First-principles data

According to HSE06, a Sn self-interstitial (Snᵢ) in tin(IV) iodate (P1̄, #2) (remark: further charges may be stable) has a (4+/2+) level relative to the valence band maximum of 1.75 eV, a (4+/2+) level's depth below the conduction band minimum of 2.45 eV, a (2+/0) level relative to the valence band maximum of 2.31 eV and a (2+/0) level's depth below the conduction band minimum of 1.90 eV.
According to r2SCAN+U, Pu₂Cs₃Cl₉ (R3̄c, #167) has an average volume per atom of 34.0 Å^3/atom.